Task: estimate the r²SCAN+rVV10 result for Rb2Pr2PaSe6 (space group C2/m, no. 12).
Answer: atomic volume 34.9 Å^3/atom